DFT results

Compound, Symmetry, Theory, Result
MgScO(BO₃), #26, r²SCAN, "largest thickness-shear coupling k² 0.9 %; maximum effective transverse piezoelectric coefficient e_31,f 0.42 C/m2; maximum piezoelectric energy-harvesting figure of merit (FOM) 1.8 GPa"
Ba₆PtAg, #163, r²SCAN, incompressibility 13 GPa